r2SCAN+rVV10 run on Cs3DyY2S6 (C2/m) (remark: 4f levels left out) finished: energy above hull = 3 meV/atom, density = 4.51 g/cm³
r2SCAN+rVV10 run on Tl2Zr(BO3)2 (R-3m) finished: energy above hull = 0.0 meV/atom, cohesive energy = 6.15 eV/atom, density = 6.68 g/cm³, formation energy with spin-orbit coupling = -2.447 eV/atom
r2SCAN+U run on cesium hexabromouranate(V) (R-3m) finished: energy above hull = 25 meV/atom, density = 4.13 g/cm³
r2SCAN+U run on TlPuBr5 (C2/c) finished: energy above hull = 70 meV/atom, density = 5.19 g/cm³
r2SCAN+U+rVV10 run on BaMnBr5 (C2/c) finished: energy above hull = 77 meV/atom, density = 4.77 g/cm³
r2SCAN+rVV10 run on Cs2CaYbSb2 (P-4m2) finished: energy above hull = 1 meV/atom, cohesive energy = 2.93 eV/atom, density = 4.75 g/cm³, formation energy with spin-orbit coupling = -0.982 eV/atom
r2SCAN run on Ra2Rh3O8 (P-1) finished: energy above hull = 71 meV/atom, cohesive energy = 4.78 eV/atom, density = 7.41 g/cm³, formation energy with spin-orbit coupling = -1.554 eV/atom
r2SCAN+U run on Ba3MnHf2O9 (P-3m1) finished: energy above hull = 33 meV/atom, density = 7.90 g/cm³, formation energy with spin-orbit coupling = -3.316 eV/atom
r2SCAN run on neodymium oxybromide (P4/nmm) (remark: 4f levels left out) finished: energy above hull = 0.0 meV/atom, density = 6.05 g/cm³
r2SCAN+U run on BaIn2UBr8 (P2/m) finished: energy above hull = 93 meV/atom, density = 4.20 g/cm³
r2SCAN+rVV10 run on TlUTe2Cl (P21/m) finished: energy above hull = 82 meV/atom, cohesive energy = 4.01 eV/atom, density = 6.80 g/cm³
r2SCAN+rVV10 run on CuGa3As2Te2 (P-4m2) finished: energy above hull = 16 meV/atom, cohesive energy = 3.41 eV/atom, density = 5.71 g/cm³, formation energy with spin-orbit coupling = -0.360 eV/atom
r2SCAN+rVV10 run on BaPdP (P21/c) finished: energy above hull = 9 meV/atom, cohesive energy = 4.51 eV/atom, density = 6.12 g/cm³
r2SCAN run on Li3TbY2Se6 (C2/m) (remark: 4f levels left out) finished: energy above hull = 0.0 meV/atom, density = 4.95 g/cm³
r2SCAN run on BiMoO4F (P21/c) finished: energy above hull = 0.0 meV/atom, cohesive energy = 4.93 eV/atom, density = 6.07 g/cm³, formation energy with spin-orbit coupling = -1.967 eV/atom
r2SCAN+rVV10 run on C6H6Cl2KNO3S (P21/c) finished: energy above hull = 356 meV/atom, cohesive energy = 4.46 eV/atom, density = 1.91 g/cm³
r2SCAN run on RbSb2(C2O4)F5 (P212121) finished: energy above hull = 36 meV/atom, cohesive energy = 4.62 eV/atom, density = 3.79 g/cm³, formation energy with spin-orbit coupling = -1.979 eV/atom
r2SCAN+U run on NaUF6 (Fm-3m) finished: energy above hull = 0.0 meV/atom, density = 3.76 g/cm³
r2SCAN+U+rVV10 run on CuSb2Xe4F20 (I-4) finished: energy above hull = 0.0 meV/atom, density = 4.24 g/cm³, formation energy with spin-orbit coupling = -1.625 eV/atom
r2SCAN+rVV10 run on C12H8N4O9 (P-1) finished: energy above hull = 484 meV/atom, cohesive energy = 4.98 eV/atom, density = 1.81 g/cm³
r2SCAN+rVV10 run on C7H8N2OS (P21/c) finished: energy above hull = 225 meV/atom, cohesive energy = 4.76 eV/atom, density = 1.50 g/cm³
r2SCAN run on NaLaTc2O8 (I-4) finished: energy above hull = 46 meV/atom, cohesive energy = 5.49 eV/atom, density = 4.87 g/cm³
r2SCAN run on LiCe3SiS7 (P63) finished: energy above hull = 0.0 meV/atom, cohesive energy = 5.20 eV/atom, density = 4.29 g/cm³ [experiment: density = 4.338 g/cm³ (hexagonal, calculated from lattice parameters)]
r2SCAN run on CsRbZnSn (P21/m) finished: energy above hull = 0.0 meV/atom, cohesive energy = 1.79 eV/atom, density = 4.02 g/cm³, formation energy with spin-orbit coupling = -0.250 eV/atom
r2SCAN+U run on barium copper niobate (C2/m) finished: energy above hull = 0.0 meV/atom, density = 6.48 g/cm³
r2SCAN+rVV10 run on K3BiP2S8 (P212121) finished: energy above hull = 0.0 meV/atom, cohesive energy = 3.53 eV/atom, density = 2.97 g/cm³, formation energy with spin-orbit coupling = -0.862 eV/atom
r2SCAN+rVV10 run on Cs4ReO5 (I4) finished: energy above hull = 45 meV/atom, cohesive energy = 4.34 eV/atom, density = 5.85 g/cm³, formation energy with spin-orbit coupling = -1.800 eV/atom
r2SCAN+rVV10 run on Ag2Bi2US6 (C2/m) finished: energy above hull = 30 meV/atom, cohesive energy = 3.96 eV/atom, density = 6.82 g/cm³, formation energy with spin-orbit coupling = -0.640 eV/atom
r2SCAN run on Ca3WO6 (R-3) finished: energy above hull = 0.0 meV/atom, cohesive energy = 6.19 eV/atom, density = 4.79 g/cm³, formation energy with spin-orbit coupling = -3.062 eV/atom [experiment: Ca3WO6 (P21/c): formation enthalpy = -2930.5 kJ/mol, or -3.0372 eV/atom (298 K)]
r2SCAN run on KNOF2 (Pnma) finished: energy above hull = 0.0 meV/atom, cohesive energy = 3.51 eV/atom, density = 2.27 g/cm³
r2SCAN+rVV10 run on C16H13BrO2 (P21) finished: energy above hull = 206 meV/atom, cohesive energy = 5.13 eV/atom, density = 1.66 g/cm³
r2SCAN run on Rb3TeF7 (P4/mbm) finished: energy above hull = 57 meV/atom, cohesive energy = 3.60 eV/atom, density = 4.03 g/cm³, formation energy with spin-orbit coupling = -2.619 eV/atom